First-principles data

Task: estimate the r2SCAN+D4 result for C6 Cr23 in #225.
Answer: total spin moment 1.65 μB per formula unit

Task: estimate the PBE+U result for Mn3Ni4ZnO12 in Im-3 (remark: another spin order may be lower).
Answer: total spin moment 15.0 μB per formula unit

Q: What does DFT (PBEsol) give for Mg1 O6 Ta1 V2 in #146 (remark: another spin order may be lower)?
A: The total spin moment is 5.0 μB per formula unit.

Q: What does r2SCAN meta-GGA give for Al1 Ca4 F1 O19 Si4 Ti3 in #2?
A: The total spin moment is 0.00 μB per formula unit.

Task: estimate the r2SCAN meta-GGA result for RbPd2As2 in I4/mmm.
Answer: total spin moment 0.00 μB per formula unit

Task: estimate the r2SCAN+D4 result for Si2H6BrCl in P-1.
Answer: total spin moment 0.00 μB per formula unit

Q: What does r2SCAN+D3 give for Fe2 O9 Se3 in #176 (remark: D3 may have made this false; in its own antiferromagnetic order)?
A: The total spin moment is 0.00 μB per formula unit.

Task: estimate the DFT (PBEsol) result for Mg2In in I41/amd.
Answer: total spin moment 0.00 μB per formula unit